Calculated properties

Ge$_{2}$O$_{3}$Rb$_{2}$ (space group I2$_{1}$3, cubic) | DFT (r2SCAN) | density-of-states mass of conduction electrons 2.2 m₀ | effective density of states at the conduction band edge at room temperature 8.1e+19 cm⁻³ | gap to the next-higher conduction band 0.00 eV | hole eff. mass 0.42 m₀ | valence-band density-of-states effective mass 0.40 m₀ | effective density of states for holes at room temperature 6.4e+18 cm⁻³
BrNNd$_{2}$O (space group P3m1, trigonal) | DFT (r2SCAN) | N NQCC (absolute value) 0.445 MHz | highest nuclear quadrupole resonance frequency of nitrogen 0.334 MHz | principal component of the electric field gradient at the bromine site 7.30 ×10²¹ V/m² | asymmetry parameter of the electric field gradient at Br 0.00 | Br NQCC (absolute value) 54.5 MHz | highest nuclear quadrupole resonance frequency of bromine 27.3 MHz